r²SCAN predicts that MoNi4Rh (space group F-43m) has an optical dielectric constant (real part, 633 nm) of -20 and an imaginary part of the relative permittivity at 633 nm of 44.